Calculations on δ-tungsten mononitride with r²SCAN yield a volume of the conventional unit cell of 20.50 Å³ and a number of formula units Z of 1.
With PET-MAD-S 1.6+D3(BJ) (machine-learned potential), we obtain for Ru4Ge3Si in R3 a volume of the conventional unit cell (hexagonal axes) of 332.2 Å³ and a number of formula units Z of 3.
Calculations on cubic PbSn$_{3}$S$_{4}$ in Pm$\bar{3}$m, No. 221 with r2SCAN+SOC yield a volume of the conventional unit cell (8 atoms) of 198.9 Å³.
With MACE-MPA-0 (machine-learned potential), we obtain for tetragonal GaAgZr$_{4}$ in I422, No. 97 a volume of the conventional unit cell of 254.9 Å³ and a number of atoms in the cell of 12.
Calculations on cubic AlAgNiTi in F$\bar{4}$3m, No. 216 with HSE12 yield a volume of the conventional unit cell (Z = 4) of 228.6 Å³ and a volume per atom of 14.29 Å³.
With r²SCAN, we obtain for trigonal Al$_{2}$In$_{4}$P$_{3}$Sb$_{3}$ in P3m1, No. 156 a volume of the conventional unit cell of 341.5 Å³ and a number of formula units Z of 1.
Calculations on hexagonal Ru$_{3}$Fe$_{3}$MgP$_{4}$ in P$\bar{6}$m2, No. 187 with r²SCAN yield a volume of the conventional unit cell (11 atoms) of 141.5 Å³.
Calculations on PdPt3S4 in P42/m with r²SCAN yield a volume of the conventional unit cell (Z = 2) of 274.6 Å³ and a volume per atom of 17.16 Å³.
With PET-MAD-S 1.6 (machine-learned potential), we obtain for orthorhombic Ag$_{3}$Au in Fmmm, No. 69 a volume of the conventional unit cell of 281.1 Å³ and a number of atoms in the cell of 16.
Calculations on tetragonal Zn$_{2}$Au$_{2}$K in I4/mmm, No. 139 with r2SCAN+rVV10 yield a volume of the conventional unit cell of 214.3 Å³ and a number of formula units Z of 2.
Calculations on orthorhombic GaSc$_{3}$O in Pmmm, No. 47 with HISS yield a volume of the conventional unit cell of 83.85 Å³ and a number of formula units Z of 1.
Calculations on tetragonal Cu$_{2}$Pt in I4/mmm, No. 139 with PET-OMat-S (machine-learned potential) yield a volume of the conventional unit cell (Z = 2) of 78.73 Å³ and a volume per atom of 13.12 Å³.
With HSE06, we obtain for monoclinic Al$_{4}$InP$_{5}$ in Cm, No. 8 a volume of the conventional unit cell of 428.6 Å³ and a number of formula units Z of 2.
Calculations on ScTaO4 in I41md with r2SCAN+D3(BJ) yield a volume of the conventional unit cell (Z = 4) of 282.7 Å³ and a volume per atom of 11.78 Å³.
Calculations on monoclinic Al$_{2}$GaYN$_{4}$ in P2/m, No. 10 with SevenNet-l3i5 (machine-learned potential) yield a volume of the conventional unit cell of 82.51 Å³ and a number of formula units Z of 1.
Calculations on HoMgSn in I4/mmm with r²SCAN yield a volume of the conventional unit cell (Z = 4) of 301.4 Å³.
Calculations on SnGeSi2Te8 in P3 with MACE-MPA-0 (machine-learned potential) yield a volume of the conventional unit cell of 606.0 Å³ and a number of formula units Z of 1.
With PET-OMat-S (machine-learned potential), we obtain for tetragonal In$_{7}$CdBa$_{2}$ in P$\bar{4}$m2, No. 115 a volume of the conventional unit cell (Z = 1) of 310.1 Å³ and a volume per atom of 31.01 Å³.
With r²SCAN, we obtain for orthorhombic LFP in Pnma, No. 62 a volume of the conventional unit cell (28 atoms) of 288.1 Å³.
Calculations on monoclinic GaInTe in P2$_{1}$/m, No. 11 with rev-vdW-DF2 yield a volume of the conventional unit cell (6 atoms) of 172.0 Å³ and a volume per atom of 28.67 Å³.
With MACE-MPA-0 (machine-learned potential), we obtain for anhydrite II (calcium sulphate) a volume of the conventional unit cell of 316.5 Å³, a number of formula units Z of 4 and a volume per atom of 13.19 Å³.
With r²SCAN, we obtain for monoclinic Bi$_{2}$Ag$_{2}$Pd$_{5}$ in C2/m, No. 12 a volume of the conventional unit cell (18 atoms) of 328.0 Å³.
With MACE-MPA-0 (machine-learned potential), we obtain for thortveitite-type In2Ge2O7 in C2/m a volume of the conventional unit cell of 296.5 Å³ and a number of atoms in the cell of 22.
Calculations on orthorhombic PdPtFe$_{3}$Mn in Pmm2, No. 25 with PBEsol (remark: doubtful) yield a volume of the conventional unit cell of 74.93 Å³ and a number of formula units Z of 1.
With r²SCAN, we obtain for rhombohedral Ru$_{3}$NiLi$_{2}$Si$_{2}$ in R$\bar{3}$m, No. 166 a volume of the conventional unit cell (hexagonal axes, Z = 3) of 284.6 Å³.
With r2SCAN+rVV10, we obtain for monoclinic Na$_{2}$GeN$_{2}$ in C2/c, No. 15 a volume of the conventional unit cell of 272.0 Å³ and a number of atoms in the cell of 20.
Calculations on monoclinic SnRb$_{2}$Cl$_{2}$Br$_{4}$ in C2/m, No. 12 with r²SCAN yield a volume of the conventional unit cell of 593.7 Å³, a number of atoms in the cell of 18 and a volume per atom of 32.98 Å³.
Calculations on trigonal Mn$_{2}$SrRb$_{3}$F$_{9}$ in P$\bar{3}$m1, No. 164 with r2SCAN+U yield a volume of the conventional unit cell (15 atoms) of 254.7 Å³ and a volume per atom of 16.98 Å³.
Calculations on LaAuSn2 in P21/m with r²SCAN yield a volume of the conventional unit cell of 213.3 Å³ and a number of formula units Z of 2.
With r2SCAN+rVV10, we obtain for orthorhombic Ga$_{2}$Bi$_{7}$O$_{11}$ in Aem2, No. 39 a volume of the conventional unit cell of 1339 Å³, a number of atoms in the cell of 80 and a volume per atom of 16.74 Å³.
With HSE06, we obtain for monoclinic cadmium nitride in C2/m, No. 12 a volume of the conventional unit cell of 453.8 Å³, a number of formula units Z of 6 and a volume per atom of 15.13 Å³.
Calculations on tetragonal CuMnPb$_{2}$O$_{4}$ in P4/mmm, No. 123 with PBE yield a volume of the conventional unit cell (Z = 1) of 120.2 Å³.